Computed values

compound & space group & functional & remark & net magnetic moment [μB per formula unit] \\
\hline
monoclinic Co2Sn5 & C2/c, No. 15 & r²SCAN & - & 0.00 \\
Ba2CdHfO5 & Ima2 & r²SCAN & - & 0.00 \\
monoclinic Sn6As4OS & Cm, No. 8 & r²SCAN & - & 0.00 \\
orthorhombic Sc3Mn2PdGe3 & Amm2, No. 38 & PBEsol+SOC & not the ground state & 4.12 \\
V4Mo3Tc & R-3m & r²SCAN & - & 0.00 \\
tetragonal MnSb2 (manganese diantimonide) & I4/mcm, No. 140 & LDA & other calculations of this phase find no net moment & 2.92 \\
NiMnPdS4 & Imma & r²SCAN & - & 2.41 \\
monoclinic KTlAgBr6 & C2, No. 5 & r2SCAN+rVV10 & - & 0.00 \\